Simulation summary

| compound | symmetry | method | remark | result |
|---|---|---|---|---|
| Pd6GaSn | P4/mmm, #123 | DFT-r2SCAN | - | ΔE_hull 37 meV atom⁻¹; cohesion energy 4.30 eV atom⁻¹; total density of states (TDOS) at E_F 0.71 per eV per atom; unenhanced Sommerfeld coefficient γ 13.44 mJ/(mol K²); crystal density 11.18 g/cm3; formation energy E_f calculated with spin–orbit coupling (SOC) -0.464 eV atom⁻¹ |
| Mo2O3 | R-3c | r²SCAN, harmonic | - | r2SCAN first phonon gap ω_top/ω_bottom (no gap = 1) 1.15; zero-point vibrational energy (ZPVE) from the r2SCAN meta-GGA 75.6 meV atom⁻¹; lattice vibrational entropy (r2SCAN, T = 298 K) 73.5 J/(mol K) |
| CaNi4Sb12 | Im-3, #204 | DFT-r2SCAN | - | ΔE_hull 59 meV atom⁻¹; cohesion energy 3.22 eV atom⁻¹; total density of states (TDOS) at E_F 0.65 per eV per atom; unenhanced Sommerfeld coefficient γ 26.0 mJ/(mol K²); crystal density 7.25 g/cm3; formation energy E_f calculated with spin–orbit coupling (SOC) -0.203 eV atom⁻¹ |
| ordered TiGe0.5Si0.5 | P21/m, #11 | DFT-r2SCAN | - | entropy of lattice vibrations at 50 K 1.8 J/(mol K); entropy of lattice vibrations at 100 K 10.2 J/(mol K); entropy of lattice vibrations at 200 K 30.6 J/(mol K); entropy of lattice vibrations at 298 K 47.0 J/(mol K); entropy of lattice vibrations at 600 K 79.4 J/(mol K); entropy of lattice vibrations at 1000 K 104.4 J/(mol K) |
| amorphous Se45Te28Ge27 | - | r²SCAN+rVV10 | a learned potential made the glass | S_vib at T = 300 K 5.17 k_B per atom; vibrational zero-point energy 25.4 meV atom⁻¹ |
| TbZn12 | I4/mmm, #139 | DFT-r2SCAN | - | ΔE_hull 0.0 meV atom⁻¹; total density of states (TDOS) at E_F 0.18 per eV per atom; unenhanced Sommerfeld coefficient γ 5.5 mJ/(mol K²); crystal density 7.99 g/cm3 |
| La4Pd3PtP2As2O4 | Fmm2, #42 | PBEsol+DMFT | - | electronic specific heat coefficient C_el/T 11.86 mJ/(mol K²) |
| double perovskite La2MgGeO6 | - | r²SCAN, harmonic | - | r2SCAN first phonon gap ω_top/ω_bottom (no gap = 1) 1.07; zero-point vibrational energy (ZPVE) from the r2SCAN meta-GGA 63.4 meV atom⁻¹; lattice vibrational entropy (r2SCAN, T = 298 K) 203 J/(mol K) |